Computed values

* NaZnP in P4/nmm: r2SCANh unit-cell volume (Z = 2) 111.6 Å³
* Ba2B3S6F in P-6c2: HSE06 unit-cell volume (24 atoms) 669.1 Å³, volume per atom 27.88 Å³
* HfAlGe in Cmcm: r²SCAN unit-cell volume (Z = 4) 212.3 Å³
* TiC in P63mc: PBEsol unit-cell volume 92.09 Å³, number of atoms in the cell 8, volume per atom 11.51 Å³